crystal  symmetry  theory  largest spin moment within a sphere [μB]
ThIr3B2  P6/mmm  DFT-r2SCAN  0.10